Simulation summary

According to GGA-PBEsol, orthorhombic PbSnSi₂O₈ (Cmmm) has a lowest ω_opt(Γ) (< 0 if imaginary) of 82.20 cm^-1.
At the GGA-PBEsol level, orthorhombic In₆PSb₅ (C222) (+6.75% [100]/[010] shear strain) shows a lowest ω_opt(Γ) (< 0 if imaginary) of 35.99 cm^-1.
At the PET-OMat-S (machine-learned potential) level, monoclinic Cr₃Ge₅Se₂Te₆ (Cm) shows a lowest ω_opt(Γ) (< 0 if imaginary) of 23.28 cm^-1.
According to PET-OMAD-S (machine-learned potential), cubic In₂AuPd (Fm3̄m) (using the PdNiIn₂ cell parameters) has a lowest ω_opt(Γ) (< 0 if imaginary) of 107.1 cm^-1.
According to PET-MAD-S 1.6 (machine-learned potential), In2AlGaP2Sb2 (Cm) (-2.4% biaxial strain in the (010) plane, other dimensions held) has a lowest ω_opt(Γ) (< 0 if imaginary) of 41.21 cm^-1.
According to r²SCAN, gamma titanium aluminide (-3% [001] uniaxial strain) has a lowest ω_opt(Γ) (< 0 if imaginary) of 292.2 cm^-1.
At the r²SCAN level, TiAl3-type InPd₃ shows a lowest ω_opt(Γ) (< 0 if imaginary) of 131.5 cm^-1.
According to r²SCAN, cubic Al₂Li (Fm3̄m) has a lowest ω_opt(Γ) (< 0 if imaginary) of 202.6 cm^-1.